rutile FeF2 (P42/mnm) | PBE+U (remark: in its own antiferromagnetic order) | magnetic moment 0.00 μB per formula unit
SnNb2Se4 (P-3m1, #164) | r2SCAN+rVV10 (remark: the magnetic order is undecided) | magnetic moment 0.25 μB per formula unit
Ca5(PO4)3F (P63/m) | DFT (r2SCAN) | magnetic moment 0.00 μB per formula unit
ScIr3B (Pm-3m, #221) | r2SCAN+rVV10 | magnetic moment 0.00 μB per formula unit
Fe2PtB2 (P4/mbm, #127) | DFT (r2SCAN) (remark: another spin order may be lower) | magnetic moment 5.45 μB per formula unit
PbTiS3 (Pnma) | DFT (r2SCAN) | magnetic moment 0.00 μB per formula unit
ScInS3 (Pnma, #62) | DFT (r2SCAN) | magnetic moment 0.00 μB per formula unit
orthorhombic CaTiO3 (Pnma) | DFT (r2SCAN) | magnetic moment 0.00 μB per formula unit